Computed values

## AlTa₃N₄ (110) surface (#221), top layer half a plane of Ta₂N₂, then AlTaN₂
DFT (r2SCAN) results
work function φ: 3.71 eV

## CaAuSb (10-12) surface (#186), top layer half a plane of Au, then Sb and 2 Ca
DFT (r2SCAN) results
work function φ: 3.80 eV